First-principles data

CrGa2Sb2 (Ibam) by r2SCAN => electric field gradient Vzz at Cr -2.58 ×10²¹ V/m², η of the EFG at Cr 0.13, absolute value of the nuclear quadrupole coupling constant of chromium 9.35 MHz, frequency of the uppermost Cr NQR line 4.69 MHz, electric field gradient Vzz at Ga -5.67 ×10²¹ V/m², η of the EFG at Ga 0.07
BiLa5Te4 (I4/mmm) by r2SCAN+rVV10 => electric field gradient Vzz at Bi 2.20 ×10²¹ V/m², η of the EFG at Bi 0.00, absolute value of the nuclear quadrupole coupling constant of bismuth 22.5 MHz, frequency of the uppermost Bi NQR line 3.75 MHz
(NH4)2FeCl5·H2O (Pnma) by r2SCAN+U+rVV10 => electric field gradient Vzz at O -15.9 ×10²¹ V/m², η of the EFG at O 0.56, absolute value of the nuclear quadrupole coupling constant of oxygen 9.81 MHz, frequency of the uppermost O NQR line 2.79 MHz
GaRh2YGe (I4mm) by r2SCAN => electric field gradient Vzz at Y -5.82 ×10²¹ V/m², η of the EFG at Y 0.00, electric field gradient Vzz at Rh -0.74 ×10²¹ V/m², η of the EFG at Rh 0.05, electric field gradient Vzz at Ga 1.82 ×10²¹ V/m², η of the EFG at Ga 0.00
OsTl3Br2Cl6 (C2/m) by r2SCAN+rVV10 => electric field gradient Vzz at Br 5.84 ×10²¹ V/m², η of the EFG at Br 0.70, absolute value of the nuclear quadrupole coupling constant of bromine 43.6 MHz, frequency of the uppermost Br NQR line 23.5 MHz
blödite-type Na2Ni(SO4)2·4H2O by r2SCAN+U => electric field gradient Vzz at Na -0.64 ×10²¹ V/m², η of the EFG at Na 0.29, absolute value of the nuclear quadrupole coupling constant of sodium 1.62 MHz, frequency of the uppermost Na NQR line 0.821 MHz, electric field gradient Vzz at Ni -2.36 ×10²¹ V/m², η of the EFG at Ni 0.53
Ni2LaPN (Cmcm) by r2SCAN => electric field gradient Vzz at La 17.2 ×10²¹ V/m², η of the EFG at La 0.69, absolute value of the nuclear quadrupole coupling constant of lanthanum 85.7 MHz, frequency of the uppermost La NQR line 17.4 MHz, electric field gradient Vzz at Ni -4.13 ×10²¹ V/m², η of the EFG at Ni 0.66
LuSr2SbO6 (R-3) by r2SCAN => electric field gradient Vzz at O 6.85 ×10²¹ V/m², η of the EFG at O 0.21, absolute value of the nuclear quadrupole coupling constant of oxygen 4.24 MHz, frequency of the uppermost O NQR line 1.26 MHz